First-principles data

r²SCAN run on O8P2PaRb2 (space group P-3) finished: spin splitting between the valence band edges = 3.58 eV, E_CBM(opposite spin) − E_CBM = 0.23 eV
r²SCAN+U run on orthorhombic perovskite O3SrU finished: spin splitting between the valence band edges = 2.98 eV, E_CBM(opposite spin) − E_CBM = 0.96 eV
r²SCAN+U run on rubidium lithium cerium iodide Rb2LiCeI6 (space group Fm-3m) finished: spin splitting between the valence band edges = 0.45 eV, E_CBM(opposite spin) − E_CBM = 0.91 eV
r²SCAN+U run on CsAgNpCl6 (space group Imma) finished: spin splitting between the valence band edges = 0.08 eV, E_CBM(opposite spin) − E_CBM = 0.80 eV